{"compound": "B3KO5", "space_group": "P21/c, #14", "method": "AM05", "unit cell volume [Å³]": 1345, "number of atoms in the cell": 108}
{"compound": "GeIrMnTi", "space_group": "F-43m, #216", "method": "HSE06 hybrid DFT", "volume of the unit cell [Å³]": 211.6, "number of formula units Z": 4}